Computed values

Within r²SCAN+rVV10, monoclinic RbK2TlI4 [P2/m] is found to have a Cv(50 K) of 144.0 J/(mol K), a Cv(100 K) of 181.6 J/(mol K), a Cv(200 K) of 195.2 J/(mol K), a Cv(298 K) of 197.6 J/(mol K), a Cv(600 K) of 199.2 J/(mol K) and a Cv(1000 K) of 199.2 J/(mol K).
tetragonal ScNi9Sb2 [P4/mmm] was studied in r2SCAN, where its E_hull equals 92 meV per atom, its E_coh equals 4.45 eV per atom, its density of states at the Fermi energy equals 0.36 per eV per atom, its unrenormalized Sommerfeld coefficient γ0 equals 10.3 mJ/(mol K²), its mass per unit volume equals 9.05 g/cc and its ΔEf with SOC equals -0.195 eV per atom.
Within r2SCAN, Na3Cr2PaS6 [C2/m] is found to have an E_hull of 28 meV per atom, an E_coh of 4.28 eV per atom, a density of states at the Fermi energy of 0.24 per eV per atom, an unrenormalized Sommerfeld coefficient γ0 of 6.8 mJ/(mol K²), a mass per unit volume of 4.11 g/cc and a ΔEf with SOC of -1.428 eV per atom.
VPt3 [Pm-3m] was studied in PBEsol+DMFT, where its Sommerfeld constant equals 42.56 mJ/(mol K²).
Within r²SCAN+rVV10, trigonal VTeS [P3m1] is found to have an E_hull of 144 meV per atom, an E_coh of 4.27 eV per atom, a density of states at the Fermi energy of 0.31 per eV per atom, an unrenormalized Sommerfeld coefficient γ0 of 2.16 mJ/(mol K²), a mass per unit volume of 5.27 g/cc and a ΔEf with SOC of -0.763 eV per atom.
cubic RuZn [Pm-3m] was studied in PBEsol+DMFT, where its Sommerfeld constant equals 11.136 mJ/(mol K²).
Within PBEsol+DMFT, tetragonal PdCo8 [I4/mmm] (+3% biaxial strain in the (001) plane) is found to have a Sommerfeld constant of 210.69 mJ/(mol K²).
Within r2SCAN, hexagonal ScZrNi4In2 [P-6m2] is found to have an E_hull of 41 meV per atom, an E_coh of 4.56 eV per atom, a density of states at the Fermi energy of 0.75 per eV per atom, an unrenormalized Sommerfeld coefficient γ0 of 14.16 mJ/(mol K²) and a mass per unit volume of 7.86 g/cc.
tetragonal Hf3Ru2Pt [P4/mmm] (on the lattice of Hf3Ru2Ni) was studied in PBEsol+DMFT, where its Sommerfeld constant equals 10.308 mJ/(mol K²).
Within r2SCAN, tetragonal NiRhP [P4/nmm] is found to have an E_hull of 0.0 meV per atom, an E_coh of 5.20 eV per atom, a density of states at the Fermi energy of 0.12 per eV per atom, an unrenormalized Sommerfeld coefficient γ0 of 0.81 mJ/(mol K²) and a mass per unit volume of 9.00 g/cc.
amorphous Hf0.92Si0.08OxNy (N/(N+O) = 0.16) was studied in r²SCAN+rVV10 (remark: a learned potential made the glass), where its vibrational entropy S_vib at room temperature equals 2.41 k_B per atom and its E_ZPE equals 70.4 meV per atom.
Within r²SCAN+rVV10, amorphous Hf0.48Y0.35Al0.11Ti0.06O1.77 (remark: a learned potential made the glass) is found to have a vibrational entropy S_vib at room temperature of 2.39 k_B per atom and an E_ZPE of 67.3 meV per atom.
Within PBEsol+DMFT, VPd6Cu2 [C2/m] is found to have a Sommerfeld constant of 30.474 mJ/(mol K²).
amorphous Si0.76B0.24O1.88 was studied in r²SCAN+rVV10 (remark: a learned potential made the glass), where its vibrational entropy S_vib at room temperature equals 1.65 k_B per atom and its E_ZPE equals 110 meV per atom.
Within PBEsol+DMFT, orthorhombic VW2C2N [Amm2] (on the lattice of NbW2C2N) is found to have a Sommerfeld constant of 1.896 mJ/(mol K²).
Within PBEsol+DMFT, tetragonal Nb2Ir2In [P4/mbm] is found to have a Sommerfeld constant of 6.625 mJ/(mol K²).
Within PBEsol+DMFT, tetragonal Nb3MoNi2Cu2 [P4mm] is found to have a Sommerfeld constant of 23.416 mJ/(mol K²).
tetragonal Ni9SbAs2 [P4/mmm] was studied in r2SCAN, where its E_hull equals 72 meV per atom, its E_coh equals 4.28 eV per atom, its density of states at the Fermi energy equals 0.82 per eV per atom, its unrenormalized Sommerfeld coefficient γ0 equals 23.2 mJ/(mol K²), its mass per unit volume equals 9.43 g/cc and its ΔEf with SOC equals -0.096 eV per atom.
CrSnO4 [P21/c] was studied in r²SCAN+U, where its Cv(50 K) equals 9.6 J/(mol K), its Cv(100 K) equals 35.4 J/(mol K), its Cv(200 K) equals 82.2 J/(mol K), its Cv(298 K) equals 109.2 J/(mol K), its Cv(600 K) equals 136.8 J/(mol K) and its Cv(1000 K) equals 144.6 J/(mol K).
monoclinic LaPdSn2 [P21/m] was studied in r2SCAN, where its E_hull equals 0.0 meV per atom, its E_coh equals 4.49 eV per atom, its density of states at the Fermi energy equals 0.40 per eV per atom, its unrenormalized Sommerfeld coefficient γ0 equals 3.72 mJ/(mol K²), its mass per unit volume equals 7.90 g/cc and its ΔEf with SOC equals -0.849 eV per atom.
monoclinic YSbAs2 [Pm] was studied in r²SCAN+rVV10, where its E_hull equals 73 meV per atom, its E_coh equals 4.16 eV per atom, its density of states at the Fermi energy equals 0.04 per eV per atom, its unrenormalized Sommerfeld coefficient γ0 equals 0.40 mJ/(mol K²), its mass per unit volume equals 5.90 g/cc and its ΔEf with SOC equals -0.846 eV per atom.
tetragonal Ag4AsSe5 [I4] was studied in r2SCAN, where its E_hull equals 51 meV per atom, its E_coh equals 2.78 eV per atom, its density of states at the Fermi energy equals 0.53 per eV per atom, its unrenormalized Sommerfeld coefficient γ0 equals 12.5 mJ/(mol K²) and its mass per unit volume equals 7.15 g/cc.
Pd2B [Pnnm] was studied in r²SCAN, quasi-harmonic to first order, at constant pressure, with the electrons' part, if any, where its r2SCAN isobaric heat capacity at room temperature equals 64.8 J/(mol K).
Within r²SCAN+rVV10, rhombohedral InSnSe2 [R-3m] is found to have an E_hull of 93 meV per atom, an E_coh of 3.35 eV per atom, a density of states at the Fermi energy of 0.46 per eV per atom, an unrenormalized Sommerfeld coefficient γ0 of 4.32 mJ/(mol K²), a mass per unit volume of 6.32 g/cc and a ΔEf with SOC of -0.466 eV per atom.
Within r2SCAN, SrCa2Pt2 [Cmc21] is found to have an E_hull of 60 meV per atom, an E_coh of 4.28 eV per atom, a density of states at the Fermi energy of 0.20 per eV per atom, an unrenormalized Sommerfeld coefficient γ0 of 2.40 mJ/(mol K²), a mass per unit volume of 6.88 g/cc and a ΔEf with SOC of -0.771 eV per atom.
amorphous Al72Hf12Zr9Y7 oxide was studied in r²SCAN+rVV10 (remark: a learned potential made the glass), where its vibrational entropy S_vib at room temperature equals 1.83 k_B per atom and its E_ZPE equals 83.4 meV per atom.
PdNi3 [R-3m] was studied in PBEsol+DMFT, where its Sommerfeld constant equals 96.72 mJ/(mol K²).
tetragonal V3Rh2Pt [P4/mmm] was studied in r2SCAN, where its E_hull equals 45 meV per atom, its E_coh equals 5.57 eV per atom, its density of states at the Fermi energy equals 0.92 per eV per atom, its unrenormalized Sommerfeld coefficient γ0 equals 12.96 mJ/(mol K²), its mass per unit volume equals 11.19 g/cc and its ΔEf with SOC equals -0.473 eV per atom.
Within r2SCAN, hexagonal Sc2Ir12P7 [P-6] is found to have an E_hull of 60 meV per atom, an E_coh of 6.26 eV per atom, a density of states at the Fermi energy of 0.46 per eV per atom, an unrenormalized Sommerfeld coefficient γ0 of 22.9 mJ/(mol K²), a mass per unit volume of 14.2 g/cc and a ΔEf with SOC of -0.646 eV per atom.
Within PBEsol+DMFT, tetragonal La2NiAg [P4/mmm] is found to have a Sommerfeld constant of 11.816 mJ/(mol K²).
Within r²SCAN+rVV10, monoclinic CsK2Te2 [P21/m] is found to have an E_hull of 79 meV per atom, an E_coh of 2.62 eV per atom, a density of states at the Fermi energy of 0.05 per eV per atom, an unrenormalized Sommerfeld coefficient γ0 of 0.60 mJ/(mol K²), a mass per unit volume of 3.37 g/cc and a ΔEf with SOC of -1.092 eV per atom.
Within r2SCAN, rhombohedral Ca3PdPt8 [R-3m] is found to have an E_hull of 38 meV per atom, an E_coh of 5.43 eV per atom, a density of states at the Fermi energy of 0.61 per eV per atom, an unrenormalized Sommerfeld coefficient γ0 of 17.3 mJ/(mol K²), a mass per unit volume of 13.47 g/cc and a ΔEf with SOC of -0.762 eV per atom.